First-principles data

With r²SCAN+rVV10 with HSE06 band edges, we obtain for the WTeSe/HfNBr vdW heterojunction (remark: this method failed a lab check: barrier for holes) a valence band offset ΔE_v (positive if lower in WTeSe) of -1.618 eV.
With r²SCAN+rVV10 with HSE06 band edges, we obtain for HgI2 on HfNCl (remark: this method failed a lab check: barrier for holes) a valence band offset ΔE_v (positive if lower in HgI2) of -1.00 eV.